According to r²SCAN, Al4CO4 (space group Cmc2_1) has a maximum electro-optic figure of merit n³r of 2.41 pm/V and a maximum electro-optic figure of merit n³r/ε (ε along the field) of 0.38 pm/V.